First-principles data

At the HSE06 level, Ca2Cd3Se4S (#119) shows a computed E_g^dir of 2.15 eV, a density of 4.15 g/cm^3 and a formation energy ΔE_cp relative to the most competing phases of 125 meV/atom.

According to HSE06, Ca4PS2Cl (#139) has a computed E_g^dir of 2.37 eV and a computed E_gap with SO coupling of 2.33 eV.

According to HSE06, Zn3In2MoO9 (#63) has a computed E_g^dir of 3.28 eV, a density of 6.21 g/cm^3 and a formation energy ΔE_cp relative to the most competing phases of 97 meV/atom.

At the HSE06 level, K2CaZrSe4 (#10) shows a computed E_g^dir of 1.52 eV and a computed E_gap with SO coupling of 1.46 eV.